First-principles data

| formula | symmetry | method | density [g/cm³] |
|---|---|---|---|
| triclinic Sc2ZrO5 | No. 2 | LDA | 4.81 |